Computed values

At the DFT (PBEsol) level, In4GeO8 (space group C2/m) shows a static εr of 17.8.